DFT results

Crystal; Space group; Method; Remark; Result
IrTeCl; Pmmn; r2SCAN+D4; -; M_tot 0.00 μB per formula unit
α-quartz-type FePO4; P3121; HSE06; not the ground state; net magnetic moment 5.00 μB per formula unit
ZnAl2SiN4; I-4; r2SCAN; -; total spin moment per formula unit 0.00 μB
magnesium orthostannate; Pbam; r2SCAN; -; magnetic moment 0.00 μB per formula unit
PrBiTe2Cl2; P4mm; LDA; another spin order may be lower; total magnetic moment per formula unit 2.00 Bohr magnetons
Th2Zr2N3; C2/m; r2SCAN; -; total magnetic moment 0.00 μB per formula unit
La2RuAlO6; I4/m; BLYP; another spin order may be lower; magnetic moment 0.96 μB per formula unit
CrPtS4; P2/m; LDA (VWN); another spin order may be lower; magnetic moment per formula unit 2.34 μB
NiBiAsO5; P-1; r2SCAN; -; net magnetic moment 0.00 μB/formula unit
BaF2; Cmc21; r2SCAN+rVV10; -; net moment 0.00 μB/formula unit
Ag3ZnF8; Cm; r2SCAN; -; magnetic moment per formula unit 0.00 μB
CaRh3Ga2; P6/mmm; PBEsol; -; M_tot 0.00 μB per formula unit